RuMnSr2O6 (P4/mcc, #124) by r²SCAN+U -> volume of the unit cell 240.8 Å³, number of formula units Z 2, volume per atom 12.04 Å³
Ru6MoCr (P-6m2, #187) by hybrid DFT (HSE06) -> volume of the unit cell 106.0 Å³, number of formula units Z 1
Mg2Pd3Sn (C2/m) by SG4 -> volume of the unit cell 193.9 Å³, number of formula units Z 2
LiMgP (P4/nmm, #129) by DFT (PBEsol) -> volume of the unit cell 94.08 Å³, number of formula units Z 2, volume per atom 15.68 Å³
vacancy-ordered double perovskite HfCs2I6 by PW91 -> volume of the unit cell (36 atoms) 1661 Å³
AlVTa (Imma, #74) by DFT-LDA -> volume of the unit cell 176.8 Å³, number of atoms in the cell 12
AlSc2 (I4/mmm, #139) by revTPSS -> volume of the unit cell 124.9 Å³, number of atoms in the cell 6, volume per atom 20.81 Å³
Al7Ag2 (P-31m, #162) by PET-OMat-S (machine-learned potential) -> volume of the unit cell (9 atoms) 150.1 Å³
1T-NbS2 by r²SCAN+D4 -> volume of the unit cell (Z = 1) 59.01 Å³, volume per atom 19.67 Å³
CuSbF6 (Fm-3m, #225) by DFT (r2SCAN) -> volume of the unit cell 521.3 Å³, number of formula units Z 4
SnAl2CaO6 (R-3, #148) by SevenNet-0 (machine-learned potential) -> volume of the unit cell (hexagonal axes) 381.5 Å³, number of formula units Z 3
Hg5S4Se (R3m) by DFT (PBE) -> volume of the unit cell (hexagonal axes) 846.3 Å³, number of atoms in the cell 30, volume per atom 28.21 Å³
WS2 (P63/mmc, #194) by PBE+D3(BJ) -> volume of the unit cell (6 atoms) 104.6 Å³
In4Rh6NbTi (Cmmm, #65) by DFT (r2SCAN) -> volume of the unit cell 390.0 Å³, number of atoms in the cell 24, volume per atom 16.25 Å³
TiZrSe6 (Pm, #6) by HSE06+D3(BJ) -> volume of the unit cell 170.0 Å³, number of formula units Z 1
AlCdSbTe (Pca21, #29) by DFT (r2SCAN) -> volume of the unit cell (Z = 4) 512.6 Å³, volume per atom 32.04 Å³